Calculated properties

* nickel germanide (P4/nmm): r2SCAN meta-GGA unit cell volume (Z = 2) 51.91 Å³